Simulation summary

tetragonal Ga2SbS4 [P4/nnc, #126] | r2SCAN meta-GGA | Pugh's ratio B/G 1.20 | longitudinal wave speed cL 3.79 km/s | shear wave velocity 2.38 km/s | Debye sound velocity vD 2.62 km/s | Debye temperature 270 K | minimum phonon thermal conductivity 0.57 W m-1 K-1
Pm-3m RuAl(111) on Cm ScAl3N4(010) [wurtzite (11-20)] | r2SCAN+rVV10 with HSE06 band edges (remark: this method failed a lab check: a barrier's change between two metals on one substrate) | Schottky barrier Φn 2.49 eV | Schottky barrier Φp 2.55 eV
monoclinic MoAl4 [Cm, #8] | r2SCAN meta-GGA | E_form -0.26 eV/atom
B19 WIr, biaxial ε∥ = +1.5%, (100) plane | DFT (PBEsol) | minimum optical phonon frequency ω_min at the Γ point (imaginary modes negative) 100.8 1/cm
tetragonal TlNi2S2 [I4/mmm, #139] | r2SCAN meta-GGA | Drude plasma frequency 2.26 eV | rms Fermi velocity ⟨v_F²⟩^(1/2) 2.24 ×10⁵ m/s | bulk resistivity × electron mean free path 24.5 ×10⁻¹⁶ Ω m² | minimum plasma frequency 0.94 eV | largest principal value of ωp 2.69 eV | ρ0λ along the best axis 18.0 ×10⁻¹⁶ Ω m²
tetragonal Li2BaHfS4 [I-42m, #121] | r2SCAN meta-GGA | mn* parallel to the (001) plane 1.0 m_0 | effective electron mass in the c direction 0.76 m_0
orthorhombic Mg3CrN4 [Pmn21, #31], mobile electrons | HSE06 with spin–orbit coupling | thermopower at 600 K for a doping level of 1e+18 cm⁻³ -792 μV/K | thermopower at 600 K for a doping level of 1e+19 cm⁻³ -594 μV/K | thermopower at 600 K for a doping level of 1e+20 cm⁻³ -396 μV/K | thermopower at 600 K for a doping level of 1e+21 cm⁻³ -200 μV/K
orthorhombic Ba2SiO4 [Pnma], interstitial H | HSE06 hybrid DFT | (-/+) thermodynamic transition level above the valence band edge 4.33 eV | (-/+) thermodynamic transition level below the conduction band edge 2.10 eV
tetragonal Li8N2Se [I41md, #109] | r2SCAN meta-GGA | 2p-projected electron count per N site in the occupied bands 5.0 | DOS-weighted average of E − E_VBM over occupied N 2p states -0.98 eV | 4p-projected electron count per Se site in the occupied bands 5.3 | DOS-weighted average of E − E_VBM over occupied Se 4p states -2.80 eV
monoclinic Zr5S2 [C2/c, #15] | r2SCAN meta-GGA | E_form -1.01 eV/atom
perovskite calcium hafnium sulfide | r2SCAN meta-GGA | C11 167 GPa | C12 40.3 GPa | C13 61.3 GPa | C22 158 GPa | C23 36.8 GPa | C33 113 GPa
monoclinic NiTi2Te4 [C2/m, #12] | r2SCAN meta-GGA | Ti NQCC (absolute value) 9.46 MHz | highest-frequency Ti NQR line 1.96 MHz
Lu2O2Te [P-3m1], +0.5% biaxial strain in the (10-10) plane | DFT (PBEsol) | E_strained − E_unstrained 0.577 meV/atom | average in-plane stress (tensile positive) 1.055 GPa
tetragonal Pr2Zr2O5S2 [I4/mmm, #139], biaxial ε∥ = +3%, (001) plane | MS-PBEl | volume 18.3 A^3/atom
monoclinic PtMnTe4 [P2/m, #10] | HSE06 hybrid DFT (remark: not the ground state) | magnetization M 0.57 μ_B/atom
monoclinic SiSe2 (silicon diselenide) [P21/c, #14], point defect V(Se), crystallographic site 4e, x/a = 0.16, y/b = 0.03, z/c = 0.2 | DD-RSH-CAM (remark: further charges may be stable) | (0/2+) thermodynamic transition level above the valence band edge 0.62 eV | (0/2+) thermodynamic transition level below the conduction band edge 3.14 eV
MgYCo4 [F-43m] | HSE06 hybrid DFT | magnetization M 0.99 μ_B/atom
orthorhombic Zr4MoZn3 [Cmmm, #65] | r2SCAN meta-GGA | E_form -0.27 eV/atom
tetragonal RbMgBrCl2 [P4/mmm, #123] | HSE06 hybrid DFT | theoretical smallest direct gap 5.47 eV | theoretical band gap with SOC 4.99 eV | theoretical SOC-corrected minimum direct gap 5.36 eV
tetragonal Ru4FeAl5(110) surface [P4/mmm, #123], 6.3-Å-thick slab | DFT (PBEsol) | E_vac − EF 4.80 eV
hexagonal SrNi3Sn2 [P63/mmc, #194] | r2SCAN meta-GGA | Drude plasma frequency 4.45 eV | rms Fermi velocity ⟨v_F²⟩^(1/2) 5.54 ×10⁵ m/s | bulk resistivity × electron mean free path 14.9 ×10⁻¹⁶ Ω m² | minimum plasma frequency 1.43 eV | largest principal value of ωp 5.36 eV | ρ0λ along the best axis 10.5 ×10⁻¹⁶ Ω m²
tetragonal Mn2CrCGe(100) surface [I4/mcm, #140], 10.4-Å-thick slab | HSE03 (remark: doubtful) | E_vac − EF 3.57 eV
hexagonal Sr3AuSn3Bi2 [P-62m, #189] | r2SCAN+rVV10 | bare Drude plasma energy 4.18 eV | lowest bare plasma energy over all polarisations 3.65 eV | lowest-energy plasmon 11.00 eV | solar absorptance at zero transmittance 43 % | luminous transmittance T_lum for a 10 nm thin film 24 % | hyperbolic spectral bandwidth Δ(ħω) 0.00 eV
Ta3AlC2 MAX phase | PBEsol+DMFT at 600 K with a fixed double counting | relative DMFT spectral weight of the magnetic ions at the poorer gap edge (taken as 0 for no gap or a gap set by a wide band) 0.00 %
BaNi2Ga2 [I4/mmm] | SevenNet-0 (machine-learned potential) | minimum optical phonon frequency ω_min at the Γ point (imaginary modes negative) 73.94 1/cm
sellaite (magnesium fluoride), point defect Cl(F) | HSE06 hybrid DFT | (+/2+) thermodynamic transition level above the valence band edge 0.25 eV | (+/2+) thermodynamic transition level below the conduction band edge 9.22 eV | (0/+) thermodynamic transition level above the valence band edge 1.52 eV | (0/+) thermodynamic transition level below the conduction band edge 7.95 eV
monoclinic YPt2Sn [P21/m, #11] | r2SCAN meta-GGA | Drude plasma frequency 4.35 eV | rms Fermi velocity ⟨v_F²⟩^(1/2) 6.42 ×10⁵ m/s | bulk resistivity × electron mean free path 17.4 ×10⁻¹⁶ Ω m² | minimum plasma frequency 3.16 eV | largest principal value of ωp 5.41 eV | ρ0λ along the best axis 11.6 ×10⁻¹⁶ Ω m²
4H-tin disulfide, point defect P(S), on the 2a site, fractional coordinates 0, 0, 0.12 | r2SCAN+rVV10 with HSE06 band edges (remark: further charges may be stable) | emission FWHM at room temperature for hole capture in charge state -1 0.34 eV
cubic SrCrF6 [Fm-3m, #225] | r2SCAN+U | magnetisation μ0M 0.15 T
rhombohedral antimony telluride (0001) on cubic cesium hexachloroplumbate(IV) (111) | r2SCAN+rVV10 with HSE06 band edges | valence band offset (Sb2Te3 relative to Cs2PbCl6) 2.27 eV | conduction band offset (Sb2Te3 relative to Cs2PbCl6) 0.0588 eV
monoclinic K2Ca6Si4O15 [P2/c, #13], point defect F(O), Wyckoff site 4g, x = 0.29, y = 0.49, z = 0.99 | r2SCAN with HSE06 band edges | (-/+) thermodynamic transition level above the valence band edge 5.50 eV | (-/+) thermodynamic transition level below the conduction band edge 1.16 eV
monoclinic Ag2ZrTe3 [C2/m, #12] | HSE06 hybrid DFT | theoretical smallest direct gap 1.17 eV | D_calc 6.68 g/cc | energy above the lowest-energy combination of other phases -7 meV/atom